Simulation summary

[r2SCAN+rVV10] CuNiFeKrS4 in #12: largest local moment = 3.24 μ_B, saturation magnetization = 0.00 T, magnitude of the spin polarization at the Fermi level = 0.00 %, ferromagnetic stabilization energy relative to the lowest competing magnetic order = -267 meV per magnetic atom
[r2SCAN meta-GGA] Y2Ir4Ge3Si in #115, neutral Va_Y center, 40-atom cell: average outward displacement of the defect's nearest neighbors = -0.009 Å, largest host-atom relaxation distance = 0.056 Å
[HISS] Pt3Pd2Cu in P-3m1: calculated bandgap = 0.00 eV
[PET-MAD-S 1.6 (machine-learned potential)] MgLa3Al2 in #123: lowest ω_opt(Γ) (< 0 if imaginary) = 58.42 cm^-1
[r2SCAN meta-GGA] Ag5Ga in #12: Fermi-level DOS projected onto Ag 4d orbitals (per eV per Ag atom) = 0.048, Fermi-level DOS projected onto Ga 4s orbitals (per eV per Ga atom) = 0.14, Fermi-level DOS projected onto Ga 4p orbitals (per eV per Ga atom) = 0.54
[r2SCAN+D3(BJ)-ATM] wurtzite CdS in #186, +2% uniaxial strain along [0001], other dimensions held: static dielectric constant = 9.0; vs experiment: unstrained CdS (P63mc): static permittivity 9.53 (single crystal, SAW substrate)
[r2SCAN meta-GGA] Sr4Ag3Ga in Pmm2: V_zz(Ga) = 4.58 ×10²¹ V/m², EFG asymmetry parameter η at the Ga site = 0.81, Ga quadrupolar coupling constant C_Q (absolute value) = 19.0 MHz, highest pure quadrupole resonance frequency of gallium = 10.5 MHz
[r2SCAN + spin-orbit coupling] Cu2ZnSnSe2S2 in #42, electrons (remark: The undoped crystal's own electrons and holes change the coefficient by 10 μV/K or more up to 10¹⁹ per cm³ at 600 K and up to 10¹⁹ at 900 K, and the second set's often at heavier doping and lower temperature too. Those values hang on the gap, and on giving electrons and holes the same relaxation time. r2SCAN usually makes a gap too narrow. HSE06 gives these bands a gap of 0.82 eV): thermopower S with 1e+18 carriers/cm³ at room temperature = -171 μV K⁻¹, thermopower S with 1e+19 carriers/cm³ at room temperature = -69 μV K⁻¹, thermopower S with 1e+20 carriers/cm³ at room temperature = -60 μV K⁻¹
[r2SCAN meta-GGA] Fe6GaGe in #187: abs. cross section per particle volume (small sphere in water, 400–700 nm) = 15 μm²/μm³, abs. cross section per particle volume (small sphere in water, 700–1350 nm) = 5.6 μm²/μm³
[r2SCAN+rVV10] LiTlSr2Br6 in #146: V_zz(Li) = 0.00 ×10²¹ V/m², V_zz(Tl) = 4.72 ×10²¹ V/m², EFG asymmetry parameter η at the Tl site = 0.00
[r2SCAN+U] Ba4Fe2PtO10 in #64: electron effective mass along the c axis = 2.5 m0, electron effective mass along [100] = 10 m0, effective mass of electrons along the crystallographic b axis = 12 m0
[r2SCAN meta-GGA] Y2MnScS6 in P21/c: stiffness coefficient c11 = 117 GPa, stiffness coefficient c12 = 57.2 GPa, stiffness coefficient c13 = 49.6 GPa, stiffness coefficient c22 = 155 GPa, stiffness coefficient c23 = 59.8 GPa, stiffness coefficient c33 = 126 GPa